Calculations on LiScTi<sub>2</sub>O<sub>6</sub> (space group Pmc2<sub>1</sub>) with HSE06 hybrid DFT yield a bulk modulus calculated with the HSE06 hybrid functional of 180 GPa, a HSE06 shear modulus G of 94 GPa and an E (HSE06) of 240 GPa.